Computed values

According to PET-OMat-S (machine-learned potential), wurtzite CdTe has a min. optical phonon freq. at Γ (imag. as negative) of 28.03 1/cm. At the GGA-PBEsol level, Ti3Fe in Immm shows a min. optical phonon freq. at Γ (imag. as negative) of 153.9 1/cm. According to r2SCAN meta-GGA, TaNb3N4O4 in Cm has a min. optical phonon freq. at Γ (imag. as negative) of 74.01 1/cm. At the SOGGA11 level, Cu₂ZrP₂ in P3̄m1 (at the lattice parameters of Cu₂ZrAs₂) shows a min. optical phonon freq. at Γ (imag. as negative) of 85.51 1/cm. According to SOGGA, Ba₂Lu₂O₅ in P4/mmm has a min. optical phonon freq. at Γ (imag. as negative) of -34.78 1/cm. According to PET-MAD-S 1.6 (machine-learned potential), Zr3AgZn2 in P4/mmm (-1.6% biaxial strain in the (001) plane) has a min. optical phonon freq. at Γ (imag. as negative) of 82.42 1/cm. At the PET-OMAD-S (machine-learned potential) level, Pb₂BeSSe₂ in I4mm shows a min. optical phonon freq. at Γ (imag. as negative) of -312.5 1/cm. At the GFN1-xTB (tight binding) level, ordered Si₀.₅Ge₀.₅ in Amm2 (under +1.5% shear between [100] and [001]) shows a min. optical phonon freq. at Γ (imag. as negative) of 60.15 1/cm. At the GGA-PBEsol level, VNbRh₆ in P4/mmm shows a min. optical phonon freq. at Γ (imag. as negative) of 124.9 1/cm, a phonon-induced electrical resistivity parallel to the basal plane at 300 K of 10.01 micro-ohm cm, a phonon-limited electrical resistivity ρc at 300 K of 9.733 micro-ohm cm, an EPC constant λ of 0.270 and an electron mean free path at 300 K of 11.04 nm. According to r2SCAN meta-GGA, Fe₂Pd in Fd3̄m has a min. optical phonon freq. at Γ (imag. as negative) of 102.8 1/cm. At the HSE06 hybrid DFT level, SrVF₆ in R3̄m ((112̄0) in-plane biaxial strain of +1%) shows a min. optical phonon freq. at Γ (imag. as negative) of 19.53 1/cm. According to MACE-MPA-0 (machine-learned potential), LuScAs₂O₈ in I4̄m2 has a min. optical phonon freq. at Γ (imag. as negative) of 110.9 1/cm. At the r2SCAN meta-GGA level, CoPd8 in I4/mmm shows a min. optical phonon freq. at Γ (imag. as negative) of 113.4 1/cm. At the PET-OMat-S (machine-learned potential) level, cubic BaF₂ ((110) in-plane biaxial strain of +0.8%) shows a min. optical phonon freq. at Γ (imag. as negative) of 163.4 1/cm, a Tr(κL)/3 at 300 K of 4.340 W m-1 K-1 and a lattice thermal conductivity (κxx + κyy + κzz)/3 at 300 K with one isotope per element of 4.347 W m-1 K-1. In experiments on unstrained BaF2 (Fm-3m), the thermal conductivity is 11.7 W/(m K). At the GGA-PBEsol level, MgMoSe₄ in P2/c shows a min. optical phonon freq. at Γ (imag. as negative) of 19.75 1/cm. According to MACE-MPA-0 (machine-learned potential), Ba₂PrRuO₆ in P4/mmm has a min. optical phonon freq. at Γ (imag. as negative) of -316.9 1/cm. According to PET-MAD-S 1.6 (machine-learned potential), Sc₂Ru₃Sn in Cmmm has a min. optical phonon freq. at Γ (imag. as negative) of 95.97 1/cm. At the r2SCAN meta-GGA level, CrAu₃ in Pm3̄m shows a min. optical phonon freq. at Γ (imag. as negative) of 80.21 1/cm. According to MACE-MPA-0 (machine-learned potential), VW₃ in P4/mmm has a min. optical phonon freq. at Γ (imag. as negative) of 150.9 1/cm. According to GGA-PBEsol, CdZn₄Se₄Te in Imm2 (0.5 GPa) has a min. optical phonon freq. at Γ (imag. as negative) of 33.97 1/cm. According to GGA-PBEsol, Ba₂LaRuO₆ in P1̄ ((100) in-plane biaxial strain of +0.5%) (remark: not the ground state) has a min. optical phonon freq. at Γ (imag. as negative) of 56.23 1/cm. At the r2SCAN meta-GGA level, Nb₆AlBi in Pm3̄ shows a min. optical phonon freq. at Γ (imag. as negative) of 95.14 1/cm. At the PBEsol+D4 level, GaN (under +2.25% shear between [11̄00] and [112̄0]) shows a min. optical phonon freq. at Γ (imag. as negative) of 134.7 1/cm. At the PET-MAD-S 1.6 (machine-learned potential) level, In5AlAs6 in P3m1 shows a min. optical phonon freq. at Γ (imag. as negative) of 29.67 1/cm. According to MACE-MPA-0+D3(BJ) (machine-learned potential), Cu2In2SeSTe2 in C2 has a min. optical phonon freq. at Γ (imag. as negative) of 48.92 1/cm. According to HSE06 hybrid DFT, Mn₂Sn in I4/mmm (remark: doubtful: it relaxed to a cell whose proportions differ from the given one's by over 8%) has a min. optical phonon freq. at Γ (imag. as negative) of 121.3 1/cm. At the HSE06 hybrid DFT level, ZrRhNiGa in F4̄3m shows a min. optical phonon freq. at Γ (imag. as negative) of 101.0 1/cm. According to GGA-PBEsol, Be₂CdS₂Se in Cmc2₁ has a min. optical phonon freq. at Γ (imag. as negative) of 61.26 1/cm, an ε∞ (isotropic average) of 6.284 and a long-wavelength refractive index n∞ averaged over polarisation directions of 2.507. According to PET-OMat-S (machine-learned potential), YCu₄Al₂ in I4/mmm has a min. optical phonon freq. at Γ (imag. as negative) of 109.4 1/cm. At the r2SCAN meta-GGA level, TaNb3C2As2 in P3m1 (on the lattice of TaNb3C2P2) shows a min. optical phonon freq. at Γ (imag. as negative) of 114.7 1/cm. According to MACE-MPA-0 (machine-learned potential), MoPt₂Au₂ in P3̄m1 (uniaxial strain ε = -1% along [11̄00]) has a min. optical phonon freq. at Γ (imag. as negative) of 23.12 1/cm. At the r2SCAN meta-GGA level, Ca2NI in P63/mmc shows a min. optical phonon freq. at Γ (imag. as negative) of 52.34 1/cm, an ε∞ (isotropic average) of 5.163, a long-wavelength refractive index n∞ averaged over polarisation directions of 2.272 and an extraordinary minus ordinary refractive index of 0.011.